Computed values

crystal & symmetry & functional & result \\
\hline
C15 Ir$_{2}$Ca & Fd$\bar{3}$m & DFT (LDA) & unit cell volume 409.8 Å³; number of formula units Z 8 \\
Ta2WC3 & I4/mmm & DFT-PBEsol & cell volume (Z = 2) 128.4 Å³ \\
Zn$_{3}$Hg$_{2}$S$_{3}$Te$_{2}$ & Cm & SevenNet-0 (machine-learned potential) & conventional cell volume 526.0 Å³; number of atoms in the cell 20 \\
YCa$_{2}$AsSe$_{2}$ & Immm & r²SCAN+rVV10 & conventional cell volume (12 atoms) 305.2 Å³ \\